Calculated properties

We ran DFT-PBEsol on Hf3NiO (Cmcm) and found that its volume is 15 Å³ per atom. We ran HISS on Ga₂AlMo₃Sb₃ (Fmm2) (-0.8% equibiaxial strain in (100)) and found that its volume is 16 Å³ per atom. We ran DFT-r2SCAN on Hf₈O₁₅ (P1) and found that its volume is 12 Å³ per atom. We ran MACE-MPA-0 (machine-learned potential) on Au₆Ni₂PdAgSr₂ (C2) and found that its volume is 20 Å³ per atom. When Pd10Au2SeS (I4/mmm) (+2% uniaxial strain along [001]) is calculated with PET-OMat-S (machine-learned potential), the volume is 16 Å³ per atom. When PaLi₂Te₃ (C2/m) is calculated with r2SCAN+rVV10, the volume is 29 Å³ per atom. When CsSiS₃ (P-1) is calculated with r2SCAN-L, the volume is 28 Å³ per atom. When Tl2WBr6 (Fm-3m) (-2% biaxial strain in the (111) plane) is calculated with PET-OMat-S (machine-learned potential), the volume is 32 Å³ per atom. We ran DFT-PBEsol on Fe8Co4PbGe3 (P-43m) and found that its volume is 12 Å³ per atom. When SnB2TiS6 (R-3) (+0.5% biaxial strain in the (0001) plane) is calculated with TM, the volume is 20 Å³ per atom. We ran DFT-r2SCAN on SnAg₂SrS₄ (I222) and found that its volume is 24 Å³ per atom. We ran DFT-r2SCAN on NbNa₂O₃F (P4/nmm) and found that its volume is 13 Å³ per atom. We ran r2SCAN+D3(BJ) on Pt₃ZnMgSi (R3m) and found that its volume is 15 Å³ per atom. We ran PET-OMat-S (machine-learned potential) on Sn₂Se₃ (C2/c) and found that its volume is 29 Å³ per atom. When TaCrSr₄O₈ (Cmmm) is calculated with r2SCAN+U, the volume is 14 Å³ per atom. We ran r2SCAN+rVV10 on SnGaAgS₄ (I-4) and found that its volume is 24 Å³ per atom.